- Sn<sub>2</sub>Se<sub>3</sub>Te [P-3m1]: DFT (LDA) cell volume V (12 atoms) 315.1 Å³
- Ir<sub>7</sub>In [Fm-3m]: SevenNet-0 (machine-learned potential) unit cell volume (32 atoms) 483.8 Å³
- stibnite Sb<sub>2</sub>S<sub>3</sub> [Pnma]: DFT (LDA) unit cell volume 457.2 Å³, number of atoms in the cell 20
- La<sub>2</sub>AlO<sub>4</sub> [I4/mmm]: DFT-r2SCAN conventional cell volume 178.8 Å³, number of atoms in the cell 14
- YGaTiO<sub>5</sub> [Pbam]: DFT-r2SCAN volume of the conventional unit cell 362.2 Å³, number of formula units Z 4
- Ni<sub>3</sub>Sn<sub>4</sub> [C2/m]: DFT (LDA) conventional cell volume (Z = 2) 239.6 Å³
- Cs<sub>2</sub>K<sub>4</sub>Cu<sub>2</sub>O<sub>5</sub> [C2/m]: DFT-r2SCAN cell volume (Z = 2) 534.6 Å³
- BiInF<sub>6</sub> [R-3]: DFT (LDA) unit-cell volume (hexagonal axes) 341.4 Å³, number of formula units Z 3
- Ba<sub>3</sub>ThSe<sub>7</sub> [Imm2]: SCAN conventional cell volume 702.7 Å³, number of formula units Z 2, volume per atom 31.94 Å³
- wadsleyite (Mg<sub>2</sub>SiO<sub>4</sub>): DFT-PBEsol unit-cell volume (56 atoms) 540.8 Å³, volume per atom 9.658 Å³
- KCaYBr<sub>6</sub> [P-31c]: r2SCAN+rVV10 unit-cell volume 635.8 Å³, number of atoms in the cell 18, volume per atom 35.32 Å³
- CdLuNO [Pmma]: r2SCAN-L unit cell volume 123.8 Å³, number of atoms in the cell 8
- Ag<sub>2</sub>PdSiO<sub>4</sub> [I-4m2]: AM05 unit cell volume (Z = 2) 187.6 Å³, volume per atom 11.72 Å³
- PbAl<sub>2</sub>TiO<sub>6</sub> [P4/mmm]: DFT-PBEsol unit cell volume (Z = 1) 99.47 Å³
- half-Heusler ZrCoSb: DFT (LDA) cell volume 212.1 Å³, number of formula units Z 4
- MnGeTeO<sub>6</sub> [P321]: HSE06+D3 volume of the conventional unit cell (Z = 3) 286.7 Å³
- K3Sb [P63/mmc]: optB86b-vdW unit cell volume 334.2 Å³, number of atoms in the cell 8
- Ag<sub>2</sub>AcScSe<sub>4</sub> [P2/m]: DFT-r2SCAN cell volume 202.3 Å³, number of atoms in the cell 8
- ScGeSbTe4 [Pnma]: DFT-r2SCAN cell volume V 932.7 Å³, number of atoms in the cell 28
- VWAl [Cmcm]: vdW-DF2 conventional cell volume 184.8 Å³, number of formula units Z 4
- Ge<sub>2</sub>Si<sub>2</sub>C [R3m]: GFN1-xTB (tight binding) cell volume (hexagonal axes) 542.3 Å³, number of atoms in the cell 30
- LiPuBr5 [C2/c]: r2SCAN+rVV10 cell volume V (Z = 4) 933.0 Å³
- LaAgGa<sub>2</sub>Al [I-4m2]: PBEsol+D3 unit cell volume (10 atoms) 195.7 Å³, volume per atom 19.57 Å³
- TaNbRu<sub>3</sub>Co<sub>3</sub> [P-4m2]: SevenNet-0 (machine-learned potential) unit cell volume (8 atoms) 108.8 Å³